First-principles data

We ran r2SCAN meta-GGA on Mg2Pd3Ag3 in Pmmm and found that its shear modulus G is 48.4 GPa, its Young modulus is 127 GPa, its Poisson ratio is 0.32, its density ρ is 8.91 g/cm3, its incompressibility K is 116 GPa and its elastic anisotropy (universal index) is 1.1. When K2Na(CO3)(HCO3)·2H2O in Pnma is calculated with r2SCAN+rVV10, the rms vibrational amplitude of potassium along a single axis at T = 298 K is 0.145 Å, the rms vibrational amplitude of sodium along a single axis at T = 298 K is 0.149 Å, the rms vibrational amplitude of hydrogen along a single axis at T = 298 K is 0.184 Å, the rms vibrational amplitude of carbon along a single axis at T = 298 K is 0.123 Å and the rms vibrational amplitude of oxygen along a single axis at T = 298 K is 0.158 Å. We ran HSE06 hybrid DFT on a Ti substitutional on Hf in LaHfO glass (atomic ratio La:Hf:O = 18.2:18.2:63.6) (remark: this method missed its lab check; a learned potential made the glass) and found that its std. dev. over sites, vertical level vs. VBM, +1 → 0 is 0.30 eV, its std. dev. over sites, vertical level vs. VBM, 0 → -1 is 0.23 eV and its std. dev. over sites, vertical level vs. VBM, -1 → 0 is 0.16 eV. We ran r2SCAN meta-GGA on orthorhombic Ti2TaNb in Cmcm and found that its magnetic moment on the titanium atom is 0.77 Bohr magnetons.